Computed values

Q: What does DFT-r2SCAN give for a (001)-oriented CaPd2As2 surface in I4/mmm (terminated by As over 2 Pd)?
A: The vacuum work function is 4.81 eV.

Q: What does rev-vdW-DF2 give for a 2D slab of WMoS2Te2 (remark: doubtful)?
A: The electron affinity (EA) is 3.54 eV.

Task: estimate the DFT-r2SCAN result for BaPuF5 in P4/mmm.
Answer: net spin moment 0.00 Bohr magnetons per atom

Task: estimate the DFT-r2SCAN result for Ca2Pd5Sn3 in Cmc2_1.
Answer: N(EF) including spin-orbit coupling 0.37 per eV per atom